First-principles data

Formula  Symmetry  Theory  Resistivity times mean free path, ρλ (along c) [10⁻¹⁶ Ω m²]
BaPtZn3  I4mm  r²SCAN  18.39